r2SCAN gives K2Pd3Ag (#166) a plasma frequency of 3.52 eV, a rms Fermi velocity of 5.77 ×10⁵ m/s, a resistivity times mean free path of 23.8 ×10⁻¹⁶ Ω m², a lowest plasma frequency of 2.43 eV, a highest plasma frequency of 3.96 eV and a resistivity times mean free path along best axis of 18.6 ×10⁻¹⁶ Ω m².
r2SCAN predicts that PtCuSi (Pnma) has a plasma frequency of 4.81 eV, a rms Fermi velocity of 6.75 ×10⁵ m/s, a resistivity times mean free path of 15.3 ×10⁻¹⁶ Ω m², a lowest plasma frequency of 3.86 eV, a highest plasma frequency of 6.15 eV and a resistivity times mean free path along best axis of 9.96 ×10⁻¹⁶ Ω m².
r2SCAN gives FeIr5Al4 (#123) a plasma frequency of 3.77 eV, a rms Fermi velocity of 6.13 ×10⁵ m/s, a resistivity times mean free path of 25.7 ×10⁻¹⁶ Ω m², a lowest plasma frequency of 2.83 eV, a highest plasma frequency of 4.16 eV and a resistivity times mean free path along best axis of 20.2 ×10⁻¹⁶ Ω m².
r2SCAN predicts that TiCu6Zn6 (#71) has a plasma frequency of 3.49 eV, a rms Fermi velocity of 3.98 ×10⁵ m/s, a resistivity times mean free path of 17.8 ×10⁻¹⁶ Ω m², a lowest plasma frequency of 3.13 eV, a highest plasma frequency of 3.85 eV and a resistivity times mean free path along best axis of 15.5 ×10⁻¹⁶ Ω m².
r2SCAN gives Y2Zn16Si (R3m) a plasma frequency of 4.27 eV, a rms Fermi velocity of 7.08 ×10⁵ m/s, a resistivity times mean free path of 20.4 ×10⁻¹⁶ Ω m², a lowest plasma frequency of 3.98 eV, a highest plasma frequency of 4.78 eV and a resistivity times mean free path along best axis of 18.0 ×10⁻¹⁶ Ω m².
r2SCAN predicts that HfZrPdCu (#38) has a plasma frequency of 2.92 eV, a rms Fermi velocity of 2.96 ×10⁵ m/s, a resistivity times mean free path of 18.5 ×10⁻¹⁶ Ω m², a lowest plasma frequency of 2.48 eV, a highest plasma frequency of 3.48 eV and a resistivity times mean free path along best axis of 14.6 ×10⁻¹⁶ Ω m².
r2SCAN gives Ti2MnCo (P4/mmm) a plasma frequency of 3.28 eV, a rms Fermi velocity of 4.34 ×10⁵ m/s, a resistivity times mean free path of 21.6 ×10⁻¹⁶ Ω m², a lowest plasma frequency of 3.03 eV, a highest plasma frequency of 3.40 eV and a resistivity times mean free path along best axis of 20.0 ×10⁻¹⁶ Ω m².
r2SCAN predicts that Zn2Ga5 (#166) has a plasma frequency of 9.10 eV, a rms Fermi velocity of 13.0 ×10⁵ m/s, a resistivity times mean free path of 8.01 ×10⁻¹⁶ Ω m², a lowest plasma frequency of 9.08 eV, a highest plasma frequency of 9.13 eV and a resistivity times mean free path along best axis of 8.01 ×10⁻¹⁶ Ω m².